r2SCAN+U predicts that triclinic SrMn2P4O14 (No. 2) (for T = 600 K) has a lattice contribution to the thermal conductivity of 1.8 W/mK, a monoisotopic lattice thermal conductivity of 1.8 W/mK, a phonon thermal conductivity for a grain size of 100 nm of 1.6 W/mK, a thermal diffusivity due to phonons of 0.61 mm²/s, a constant-volume volumetric heat capacity ρc_v of 2.90 MJ/(m³ K) and an anharmonic linewidth/frequency (heat-capacity-weighted, %) of 5.0.

r2SCAN+rVV10 predicts that K2Sb4S7 (C2/c) has an electron mass parallel to the a-axis of 0.35 m_0, a m_e*[010] of 0.80 m_0 and an out-of-plane (⊥ ab) electron effective mass m* of 17 m_0.

r2SCAN gives Ca2Hf3O8 (C2/m) a magnetization M of 0.00 μB/atom.

r2SCAN predicts that tetragonal ZnNi2Hf3 (No. 123) has an electric field gradient V_zz at Ni of -0.37 ×10²¹ V/m², an electric field gradient asymmetry η at the nickel nucleus of 0.00, a Ni quadrupolar coupling constant C_Q (absolute value) of 1.43 MHz, a highest ν_NQR(Ni) of 0.716 MHz, an electric field gradient V_zz at Zn of 0.50 ×10²¹ V/m² and an electric field gradient asymmetry η at the zinc nucleus of 0.00.

HSE06 predicts that trigonal TiBiSbO6(0001) (No. 163) (outermost layer half a plane of Bi, subsurface 3 O, from the bulk band edges) has an E_vac − E_VBM of 5.65 eV.

r2SCAN+rVV10 shifted to the HSE06 gap predicts that orthorhombic PtRb2FrO2 (No. 58) has a calculated E_onset − E_g of 0.07 eV, an energy at which direct absorption first reaches 10 per micrometre of 1.79 eV, a direct contribution to the absorption coefficient at 589 nm of 0.44 per μm and an ideal solar cell efficiency for a 0.5 μm thick absorber with direct absorption only of 10.4 %.

r2SCAN predicts that monoclinic Cu3P4O14 (No. 14) has a magnetisation μ_0M of 0.045 T and a Fermi-level spin polarization of -100 %.

HSE06 with spin–orbit coupling gives Al0.8125Ga0.1875As0.3125P0.6875/Hg0.25Zn0.25Cd0.5S (substrate: Ge(110)) (remark: this method failed a lab check: barrier for electrons) a conduction band lineup (Hg0.25Zn0.25Cd0.5S measured from Al0.8125Ga0.1875As0.3125P0.6875) of -0.802 eV.

PBEsol predicts that monoclinic AlCuAg(1 0 0) (No. 11) (film 8.2 angstroms in thickness) has a surface energy γ of 1.28 J/m2.

r2SCAN predicts that tetragonal Rh2FeW (No. 123) has a W spin moment magnitude (with SOC) of 0.58 Bohr magnetons, a Fe spin moment magnitude (with SOC) of 2.76 Bohr magnetons and a total spin magnetic moment with spin-orbit coupling of 1.98 μB per formula unit.

r2SCAN+U gives CuCr2O6 (P-1) a volume per atom of 12.2 Å3/atom.

r2SCAN+U+rVV10 predicts that monoclinic VMnI6 (No. 12) has a magnetization M of 0.75 μB/atom.